DFT results

Li<sub>2</sub>FeF<sub>5</sub> [No. 15] was studied in r2SCAN+U, where its energy separation to the next conduction band of the same spin equals 0.00 eV, its hole effective mass equals 27 m0, its hole DOS mass m<sub>dh</sub> equals 15 m0, its VB effective density of states at 300 K equals 1.5e+21 cm^-3 and its energy separation to the next valence band of the same spin equals 0.00 eV.